| compound | space group | method | L* | colour parameter a* | b* | chroma C* |
|---|---|---|---|---|---|---|
| Pd5SnSb | P4/mmm | r2SCAN | 84 | 1 | 10 | 10 |
| AgRu3Y4 | P4/mmm, No. 123 | r2SCAN | 74 | -3 | 7 | 8 |
| ZnAgSr4 | P4/mmm, No. 123 | r2SCAN | 86 | -6 | 22 | 23 |
| PtVZr2N | P4/mmm, No. 123 | r2SCAN | 77 | -2 | 1 | 2 |
| Sr3MgO | Pm-3m | r2SCAN+rVV10 | 67 | 4 | -9 | 10 |
| SnPdAs | P21/c, No. 14 | r2SCAN | 80 | 0.00 | 0.00 | 0.00 |
| Zr3Bi | P21/m | r2SCAN | 76 | 0.00 | 0.00 | 0.00 |
| InZnMg2 | I4/mmm, No. 139 | r2SCAN | 92 | -3 | -3 | 4 |
| AlNb5Ta2 | I4/mmm, No. 139 | r2SCAN | 83 | 3 | 12 | 12 |
| CuRh4Nb3 | Pmma, No. 51 | r2SCAN | 82 | 1 | 2 | 2 |
| BaPd12Si6 | R-3m | r2SCAN | 76 | -6 | 7 | 9 |
| MnWP2 | P63/mmc, No. 194 | r2SCAN | 74 | 0.00 | -1 | 1 |
| PdAg2Zn3 | Cmmm | r2SCAN | 95 | -10 | 42 | 43 |
| Ca5Rh12Ga7 | R-3m | r2SCAN | 84 | -5 | 5 | 7 |
| Au4Ba3 | Immm, No. 71 | r2SCAN | 70 | 9 | -5 | 11 |
| ScPd5Ga2 | I4/mmm | r2SCAN | 77 | 1 | -6 | 6 |
| Zr3Ru3SiP2 | P-62m | r2SCAN | 78 | 0.00 | 3 | 3 |
| MgCoNi | Imma | r2SCAN | 84 | 0.00 | 5 | 5 |